Simulation summary

[DFT (r2SCAN)] SrMg4Ge2 (space group No. 136): principal EFG component V_zz at the Sr site = 0.41 ×10²¹ V/m², EFG asymmetry parameter η at the Sr site = 0.19, Sr NQCC (absolute value) = 3.04 MHz, highest ν_NQR(Sr) = 0.506 MHz, principal EFG component V_zz at the Mg site = 0.71 ×10²¹ V/m², EFG asymmetry parameter η at the Mg site = 0.70
[r2SCAN+U] Sr6Ni2RuO12 (space group No. 12): principal EFG component V_zz at the Ni site = 0.42 ×10²¹ V/m², EFG asymmetry parameter η at the Ni site = 0.27, Ni NQCC (absolute value) = 1.65 MHz, highest ν_NQR(Ni) = 0.835 MHz, principal EFG component V_zz at the Ru site = -4.82 ×10²¹ V/m², EFG asymmetry parameter η at the Ru site = 0.00
[DFT (r2SCAN)] Nb5B2Sb (space group No. 140): principal EFG component V_zz at the B site = 0.75 ×10²¹ V/m², EFG asymmetry parameter η at the B site = 0.00, B NQCC (absolute value) = 0.740 MHz, highest ν_NQR(B) = 0.370 MHz, principal EFG component V_zz at the Sb site = 8.42 ×10²¹ V/m², EFG asymmetry parameter η at the Sb site = 0.00
[r2SCAN+rVV10] Rb3CeY2Te6 (space group No. 12): principal EFG component V_zz at the Y site = 0.28 ×10²¹ V/m², EFG asymmetry parameter η at the Y site = 0.24
[DFT (r2SCAN)] Sc2MgZr3 (space group Cmcm): principal EFG component V_zz at the Mg site = 0.20 ×10²¹ V/m², EFG asymmetry parameter η at the Mg site = 0.25, Mg NQCC (absolute value) = 0.971 MHz, highest ν_NQR(Mg) = 0.288 MHz
[r2SCAN+U] CuNiPdO4 (space group Imma): principal EFG component V_zz at the Cu site = -20.8 ×10²¹ V/m², EFG asymmetry parameter η at the Cu site = 0.07, Cu NQCC (absolute value) = 110 MHz, highest ν_NQR(Cu) = 55.3 MHz, principal EFG component V_zz at the Ni site = 1.90 ×10²¹ V/m², EFG asymmetry parameter η at the Ni site = 0.12
[r2SCAN+rVV10] Ti4GeTe8 (space group R3m): principal EFG component V_zz at the Ge site = -0.56 ×10²¹ V/m², EFG asymmetry parameter η at the Ge site = 0.00, Ge NQCC (absolute value) = 2.64 MHz, highest ν_NQR(Ge) = 0.439 MHz
[r2SCAN+rVV10] PdP2S6 (space group No. 5): principal EFG component V_zz at the P site = -1.05 ×10²¹ V/m², EFG asymmetry parameter η at the P site = 0.21
[DFT (r2SCAN)] Ca2AgAu3Ge4 (space group P-4m2): principal EFG component V_zz at the Ca site = 1.12 ×10²¹ V/m², EFG asymmetry parameter η at the Ca site = 0.02, Ca NQCC (absolute value) = 1.10 MHz, highest ν_NQR(Ca) = 0.236 MHz, principal EFG component V_zz at the Ag site = -1.37 ×10²¹ V/m², EFG asymmetry parameter η at the Ag site = 0.00
[DFT (r2SCAN)] V4CrCo (space group P4/mmm): principal EFG component V_zz at the Cr site = 0.63 ×10²¹ V/m², EFG asymmetry parameter η at the Cr site = 0.00, Cr NQCC (absolute value) = 2.29 MHz, highest ν_NQR(Cr) = 1.15 MHz, principal EFG component V_zz at the Co site = -3.02 ×10²¹ V/m², EFG asymmetry parameter η at the Co site = 0.00
[DFT (r2SCAN)] Ir2Zn3Sn2 (space group No. 194): principal EFG component V_zz at the Sn site = -2.79 ×10²¹ V/m², EFG asymmetry parameter η at the Sn site = 0.00
[DFT (r2SCAN)] Sc4ZrPd (space group No. 123): principal EFG component V_zz at the Zr site = 3.74 ×10²¹ V/m², EFG asymmetry parameter η at the Zr site = 0.00, Zr NQCC (absolute value) = 15.9 MHz, highest ν_NQR(Zr) = 4.77 MHz, principal EFG component V_zz at the Pd site = -3.96 ×10²¹ V/m², EFG asymmetry parameter η at the Pd site = 0.00
[DFT (r2SCAN)] Mg2RhSn2 (space group No. 12): principal EFG component V_zz at the Rh site = -3.35 ×10²¹ V/m², EFG asymmetry parameter η at the Rh site = 0.03
[DFT (r2SCAN)] ThCr2Si2-type LaCo2Si2: principal EFG component V_zz at the La site = -6.96 ×10²¹ V/m², EFG asymmetry parameter η at the La site = 0.00, La NQCC (absolute value) = 34.6 MHz, highest ν_NQR(La) = 7.42 MHz, principal EFG component V_zz at the Co site = -3.27 ×10²¹ V/m², EFG asymmetry parameter η at the Co site = 0.47
[DFT (r2SCAN)] Ag5Se2F2 (space group No. 12): principal EFG component V_zz at the Se site = 9.98 ×10²¹ V/m², EFG asymmetry parameter η at the Se site = 0.21, principal EFG component V_zz at the F site = 6.69 ×10²¹ V/m², EFG asymmetry parameter η at the F site = 0.01
[DFT (r2SCAN)] BaFe2AsP (space group No. 107): principal EFG component V_zz at the As site = -0.74 ×10²¹ V/m², EFG asymmetry parameter η at the As site = 0.97, As NQCC (absolute value) = 5.60 MHz, highest ν_NQR(As) = 3.21 MHz, principal EFG component V_zz at the P site = -0.39 ×10²¹ V/m², EFG asymmetry parameter η at the P site = 0.54
[r2SCAN+rVV10] C10H11NTe (space group No. 2): principal EFG component V_zz at the N site = -10.6 ×10²¹ V/m², EFG asymmetry parameter η at the N site = 0.03, N NQCC (absolute value) = 5.25 MHz, highest ν_NQR(N) = 3.97 MHz, principal EFG component V_zz at the Te site = -98.2 ×10²¹ V/m², EFG asymmetry parameter η at the Te site = 0.58
[r2SCAN+U] Ba2Sr2Fe4O11 (space group Cmmm): principal EFG component V_zz at the Ba site = -4.93 ×10²¹ V/m², EFG asymmetry parameter η at the Ba site = 0.85, Ba NQCC (absolute value) = 28.1 MHz, highest ν_NQR(Ba) = 15.7 MHz, principal EFG component V_zz at the Sr site = -2.86 ×10²¹ V/m², EFG asymmetry parameter η at the Sr site = 0.20
[DFT (r2SCAN)] CaAlAtO6 (space group No. 163): principal EFG component V_zz at the Ca site = -1.21 ×10²¹ V/m², EFG asymmetry parameter η at the Ca site = 0.00, Ca NQCC (absolute value) = 1.19 MHz, highest ν_NQR(Ca) = 0.256 MHz, principal EFG component V_zz at the Al site = 0.31 ×10²¹ V/m², EFG asymmetry parameter η at the Al site = 0.00
[DFT (r2SCAN)] RaGa(BO3)F2 (space group No. 176): principal EFG component V_zz at the Ra site = 1.15 ×10²¹ V/m², EFG asymmetry parameter η at the Ra site = 0.00, principal EFG component V_zz at the Ga site = 6.12 ×10²¹ V/m², EFG asymmetry parameter η at the Ga site = 0.00, Ga NQCC (absolute value) = 25.3 MHz, highest ν_NQR(Ga) = 12.6 MHz
[DFT (r2SCAN)] SrIr3Cu2 (space group P6/mmm): principal EFG component V_zz at the Sr site = 0.38 ×10²¹ V/m², EFG asymmetry parameter η at the Sr site = 0.00, Sr NQCC (absolute value) = 2.79 MHz, highest ν_NQR(Sr) = 0.464 MHz, principal EFG component V_zz at the Cu site = -4.47 ×10²¹ V/m², EFG asymmetry parameter η at the Cu site = 0.00
[DFT (r2SCAN)] WNi2Rh6 (space group No. 12): principal EFG component V_zz at the W site = -3.88 ×10²¹ V/m², EFG asymmetry parameter η at the W site = 0.22, principal EFG component V_zz at the Ni site = 0.40 ×10²¹ V/m², EFG asymmetry parameter η at the Ni site = 0.86, Ni NQCC (absolute value) = 1.57 MHz, highest ν_NQR(Ni) = 0.874 MHz
[r2SCAN+rVV10] Cs2PaI2Br4 (space group C2/m): principal EFG component V_zz at the Cs site = 1.07 ×10²¹ V/m², EFG asymmetry parameter η at the Cs site = 0.87, Cs NQCC (absolute value) = 0.089 MHz, highest ν_NQR(Cs) = 0.018 MHz, principal EFG component V_zz at the I site = 12.5 ×10²¹ V/m², EFG asymmetry parameter η at the I site = 0.43
[DFT (r2SCAN)] TiMoAl2 (space group No. 123): principal EFG component V_zz at the Ti site = 3.45 ×10²¹ V/m², EFG asymmetry parameter η at the Ti site = 0.00, Ti NQCC (absolute value) = 20.6 MHz, highest ν_NQR(Ti) = 4.42 MHz, principal EFG component V_zz at the Mo site = -2.07 ×10²¹ V/m², EFG asymmetry parameter η at the Mo site = 0.00
[DFT (r2SCAN)] La4AgZn3 (space group No. 123): principal EFG component V_zz at the Ag site = -0.81 ×10²¹ V/m², EFG asymmetry parameter η at the Ag site = 0.00
[DFT (r2SCAN)] CaAgIn6 (space group No. 123): principal EFG component V_zz at the Ca site = 0.89 ×10²¹ V/m², EFG asymmetry parameter η at the Ca site = 0.00, Ca NQCC (absolute value) = 0.874 MHz, highest ν_NQR(Ca) = 0.187 MHz, principal EFG component V_zz at the Ag site = 0.66 ×10²¹ V/m², EFG asymmetry parameter η at the Ag site = 0.00
[DFT (r2SCAN)] Li3ScTi2S6 (space group No. 2): principal EFG component V_zz at the Sc site = -0.51 ×10²¹ V/m², EFG asymmetry parameter η at the Sc site = 0.81, Sc NQCC (absolute value) = 2.70 MHz, highest ν_NQR(Sc) = 0.537 MHz
[r2SCAN+rVV10] C16H11ClN2OS2 (space group No. 2): principal EFG component V_zz at the O site = -17.6 ×10²¹ V/m², EFG asymmetry parameter η at the O site = 0.18, O NQCC (absolute value) = 10.9 MHz, highest ν_NQR(O) = 3.24 MHz, principal EFG component V_zz at the Cl site = 34.5 ×10²¹ V/m², EFG asymmetry parameter η at the Cl site = 0.14
[r2SCAN+rVV10] La4AsP2O (space group No. 63): principal EFG component V_zz at the O site = 0.82 ×10²¹ V/m², EFG asymmetry parameter η at the O site = 0.10, O NQCC (absolute value) = 0.507 MHz, highest ν_NQR(O) = 0.152 MHz
[r2SCAN+rVV10] Hg3GeTe2F6 (space group No. 164): principal EFG component V_zz at the Ge site = 0.71 ×10²¹ V/m², EFG asymmetry parameter η at the Ge site = 0.00, Ge NQCC (absolute value) = 3.37 MHz, highest ν_NQR(Ge) = 0.562 MHz, principal EFG component V_zz at the Te site = -12.8 ×10²¹ V/m², EFG asymmetry parameter η at the Te site = 0.00
[r2SCAN+rVV10] C10H8I2N2Zn (space group No. 15): principal EFG component V_zz at the N site = -6.30 ×10²¹ V/m², EFG asymmetry parameter η at the N site = 0.02, N NQCC (absolute value) = 3.11 MHz, highest ν_NQR(N) = 2.35 MHz, principal EFG component V_zz at the Zn site = -3.57 ×10²¹ V/m², EFG asymmetry parameter η at the Zn site = 0.58
[r2SCAN+U] LuPu2O6 (space group Immm): principal EFG component V_zz at the Lu site = -2.89 ×10²¹ V/m², EFG asymmetry parameter η at the Lu site = 0.49, Lu NQCC (absolute value) = 244 MHz, highest ν_NQR(Lu) = 50.9 MHz